Computed values

formula	symmetry	method	formation enthalpy [eV per atom]
CaLa14Mg	P4/mmm	r2SCAN meta-GGA	0.00